{"compound": "C13H15F5OZn", "space_group": "P-1", "method": "r2SCAN+rVV10", "electric field gradient Vzz at Zn [×10²¹ V/m²]": 17.8, "η of the EFG at Zn": 0.85, "modulus of the zinc nuclear quadrupole coupling e²Qq/h [MHz]": 52.6, "highest Zn NQR frequency [MHz]": 14.2, "electric field gradient Vzz at O [×10²¹ V/m²]": 13.8, "η of the EFG at O": 0.66}
{"compound": "SrCuScSeS2", "space_group": "Cmcm", "method": "r2SCAN meta-GGA", "electric field gradient Vzz at Sr [×10²¹ V/m²]": 2.35, "η of the EFG at Sr": 0.34, "modulus of the strontium nuclear quadrupole coupling e²Qq/h [MHz]": 17.3, "highest Sr NQR frequency [MHz]": 2.86, "electric field gradient Vzz at Cu [×10²¹ V/m²]": 1.96, "η of the EFG at Cu": 0.62}